Simulation summary

| Formula | Space group | System | Functional | Remark | Result |
|---|---|---|---|---|---|
| Sm8CoGa3 | P63mc, no. 186 | - | r²SCAN | - | bulk modulus 51 GPa |
| ordered CdS0.6Se0.4 | R-3m, no. 166 | - | GGA-PBEsol | - | volume 21 Å³/atom |
| NaI3O8 | P-4, no. 81 | Mg replacing Na (Mg_Na), 1c lattice site at (0.5, 0.5, 0) in reduced coordinates | r2SCAN with HSE06 band edges | - | transition level above valence band (+1/-1) 2.71 eV; transition level below conduction band (+1/-1) 1.94 eV |
| ScBiOS2 | Ima2 | - | SevenNet-0 (machine-learned potential) | without LO-TO splitting | top optical phonon 556 cm-1 |
| MgAl2O4 | Cmcm, no. 63 | under uniaxial strain of +0.75% in the [100] direction | HSE | - | calculated smallest direct gap 7.096 eV |
| Hf2ZnAl | Amm2 | - | r²SCAN | - | plasma frequency 4.72 eV; rms Fermi velocity 5.20 ×10⁵ m/s; resistivity times mean free path 11.9 ×10⁻¹⁶ Ω m²; lowest plasma frequency 3.66 eV; highest plasma frequency 6.29 eV; resistivity times mean free path along best axis 7.10 ×10⁻¹⁶ Ω m² |
| Ti4NbPt5 | P4/mmm | - | r²SCAN | - | colour CIELAB (L*) 80; colour CIELAB (a*) 0.00; colour CIELAB (b*) 7; colour CIELAB (C*) 7 |
| Fe0.5Zr0.5Pt3 | Pm-3m | random alloy | r²SCAN | - | mixing energy 1.2 meV/atom; interaction parameter 0.019 eV per shared site; net spin moment 0.00 μB/atom; density 17.66 g/cm³; volume above Vegard's law 0.3 % |